Simulation summary

r2SCAN meta-GGA predicts that recoil-free γ-ray resonance absorption by neptunium-237 in Sc3NpB4O12 [No. 146] has an isomer shift (IS) at the Np site relative to NpAl2 of 34 mm/s.
r2SCAN meta-GGA gives the 237Np Mössbauer spectrum of Na2CrNpO6 [P21/c] an isomer shift (IS) at the Np site relative to NpAl2 of -79 mm/s.